DFT results

1. KMnMoF₆ (F4̄3m): r²SCAN largest atom-resolved magnetic moment 4.21 μB, Js 0.16 T, ferromagnetic stabilization energy relative to the lowest competing magnetic order -11.7 meV per magnetic atom
2. iron(III) oxide (Fe₂O₃) (Pnma): r2SCAN+U largest atom-resolved magnetic moment 3.91 μB, Js 0.00 T, ferromagnetic stabilization energy relative to the lowest competing magnetic order -254 meV per magnetic atom [observed: Fe2O3 (cubic spinel, Fd-3m): saturation magnetisation = 0.503 T (approximate, acicular particles); Fe2O3 (α, R-3c): ordered moment = 4.9 μB (for Fe)]
3. MoTc3Al2B4 (Amm2): HSE largest atom-resolved magnetic moment 0.16 μB, Js 0.03 T
4. CsYF₃ (Pm3̄m): r²SCAN largest atom-resolved magnetic moment 0.28 μB, Js 0.10 T, Fermi-level spin polarization magnitude 88 %, ferromagnetic stabilization energy relative to the lowest competing magnetic order 39 meV per magnetic atom
5. SrReO₃ (Pnma): r²SCAN largest atom-resolved magnetic moment 1.48 μB, Js 0.55 T
6. Gd₂SnS₅ (Pbam): r2SCAN+rVV10 largest atom-resolved magnetic moment 6.98 μB, Js 0.00 T, ferromagnetic stabilization energy relative to the lowest competing magnetic order -5 meV per magnetic atom
7. MnSnF₆ (Fm3̄m): r²SCAN largest atom-resolved magnetic moment 4.22 μB, Js 0.00 T, ferromagnetic stabilization energy relative to the lowest competing magnetic order -13 meV per magnetic atom
8. hexagonal NiSe (P63/mmc): r²SCAN largest atom-resolved magnetic moment 1.13 μB, Js 0.00 T, ferromagnetic stabilization energy relative to the lowest competing magnetic order -179 meV per magnetic atom
9. URhPtGaGe (P4/nmm): r²SCAN largest atom-resolved magnetic moment 2.44 μB, Js 0.00 T, Fermi-level spin polarization magnitude 0.0 %, ferromagnetic stabilization energy relative to the lowest competing magnetic order -99 meV per magnetic atom
10. KLiOs₂O₆ (R3): r²SCAN largest atom-resolved magnetic moment 0.61 μB, Js 0.00 T, ferromagnetic stabilization energy relative to the lowest competing magnetic order -38 meV per magnetic atom
11. YbCuGe (P63/mmc): r²SCAN largest atom-resolved magnetic moment 0.37 μB, Js 0.00 T, Fermi-level spin polarization magnitude 0.0 %, ferromagnetic stabilization energy relative to the lowest competing magnetic order -3 meV per magnetic atom
12. NiPtRh₂O₆ (R3): r2SCAN+U (remark: the magnetic order is undecided) largest atom-resolved magnetic moment 1.66 μB, Js 0.00 T, ferromagnetic stabilization energy relative to the lowest competing magnetic order -0.4 meV per magnetic atom